In3TeSe3 (space group R-3, #148) was studied in r2SCAN+rVV10, where its calculated layer band gap equals 0.05 eV, its calculated layer least direct gap equals 0.31 eV and its calculated layer band gap with spin-orbit coupling equals 0.00 eV.
MgIn2S4 (space group P-1) was studied in DFT-HSE06, where its calculated layer band gap equals 2.95 eV.
Within DFT-HSE06, ferric oxychloride (space group Pmmn, #59) is found to have a calculated layer band gap of 2.98 eV.
Within r2SCAN+rVV10, CoPd2Te6 (space group P-31m, #162) is found to have a calculated layer band gap of 0.00 eV.